Simulation summary

Q: What does r2SCAN+rVV10 give for the Rh (111)–1L WSi<sub>2</sub>N<sub>4</sub> interface?
A: The unrelaxed separation energy per unit area is 0.541 J/m^2, the interfacial separation d<sub>int</sub> is 3.07 angstrom, the work function Φ of the contact is 5.27 eV and the VL shift on addition of the two-dimensional layer is -1.04 eV.

Task: estimate the r2SCAN+rVV10 result for ZnGeAs<sub>2</sub> (100) on a TiO<sub>2</sub> (112) [I4<sub>1</sub>/amd] substrate.
Answer: work of separation 0.53 J/m^2, shortest nearest-neighbor distance across the interface 2.01 angstrom and interface dipole -0.77 eV

Q: What does HSE06 + SOC give for holes in AlNb3(PO4)6 in R3 (remark: The holes are so heavy that they may hop rather than move in bands, which the calculation assumes)?
A: The S at carrier concentration 1e+18 cm⁻³ and T = 300 K is 720 uV/K, the S at carrier concentration 1e+19 cm⁻³ and T = 300 K is 522 uV/K, the S at carrier concentration 1e+20 cm⁻³ and T = 300 K is 328 uV/K and the S at carrier concentration 1e+21 cm⁻³ and T = 300 K is 155 uV/K.

Task: estimate the r2SCAN with HSE06 band edges result for antisite Ta on the Bi sublattice in triclinic Bi<sub>3</sub>TaO<sub>7</sub> in P-1 (site 2i at 0.49 0.01 0.76, in the growth that favours it most).
Answer: defect formation energy ΔH<sub>D</sub>,q (q = +2, E<sub>F</sub> = E<sub>V</sub>) -3.14 eV

Q: What does r2SCAN give for CaMg2(PO4)2 in P-3 (at 600 K)?
A: The 90% thermal conductivity accumulation frequency is 337 cm^-1.

In the lab, unstrained BeO (bromellite (wurtzite type), P63mc) shows a refractive index of 1.719 (at 589 nm). In the lab, unstrained BeO (wurtzite, P63mc) shows an exciton binding energy of 175 meV, or 0.175 eV.
Task: estimate the HSE06+BSE result for wurtzite beryllium oxide (-2% biaxial strain in the (10-10) plane).
Answer: lowest direct exciton binding energy 0.676 eV, energy of the first bright exciton 9.208 eV and index of refraction n at a wavelength of 589 nm accounting for electron-hole attraction 1.785

Task: estimate the r2SCAN result for Fe2Ni2Ir in C2/m.
Answer: ε″ (interband, 3 eV) 19 and ε″ (interband, 5 eV) 6.2

Q: What does HSE06 give for a complex of substitutional Ge on the Ga site and substitutional N on the O site in β-gallium oxide in C2/m (remark: the host may rearrange around Ge_Ga–N_O(+3))?
A: The total magnetization for charge state q = +3 is 1 μB.

Task: estimate the r2SCAN result for orthorhombic BaSrCuGe<sub>2</sub>Si in Fmmm.
Answer: zz component of the Ba electric-field-gradient tensor in its principal axis system 5.34 ×10²¹ V/m², barium electric field gradient (EFG) asymmetry parameter 0.80, Ba quadrupolar coupling magnitude 30.5 MHz, highest nuclear quadrupole resonance frequency of barium 16.8 MHz, zz component of the Sr electric-field-gradient tensor in its principal axis system -0.84 ×10²¹ V/m² and strontium electric field gradient (EFG) asymmetry parameter 0.77

Q: What does r2SCAN+rVV10 give for monoclinic Cd<sub>3</sub>Te<sub>2</sub>Se in Cc?
A: The total magnetic moment per atom is 0.00 μB per atom.

Task: estimate the r2SCAN with HSE06 band edges result for Cl on Se's site in ScSe2 in C2/m (site 4i at 0.19 0 0.72, in the growth that favours it most).
Answer: formation energy ΔE<sub>f</sub> with the Fermi level at the center of the bandgap 0.84 eV

Q: What does r2SCAN give for the (10-10) surface of trigonal scandium tellurate in P321?
A: The surface energy γ is 1.50 J/m^2.

Q: What does HSE06 give for triclinic Cs(Cl<sub>2</sub>)(NO<sub>3</sub>)<sub>2</sub> in P-1?
A: The max abs(m) in O atomic spheres is 0.12 μB.

Q: What does r2SCAN give for YIn<sub>3</sub> on 6H-SiC (000-1)?
A: The interfacial energy per unit area (γ<sub>int</sub>) is 1.55 J/m^2.

Task: estimate the r2SCAN result for cubic NbSn in P2<sub>1</sub>3.
Answer: 400–700 nm absorption cross section per volume of a sphere in water in the small-particle limit 12 μm²/μm³ and 700–1350 nm absorption cross section per volume of a sphere in water in the small-particle limit 5.1 μm²/μm³

Q: What does r2SCAN+rVV10 give for the (001) surface of HgSn3SbP in P21/m (ending in Sb over 2 Sn)?
A: The direction-averaged surface stress (tensile positive) is 0.4 N/m.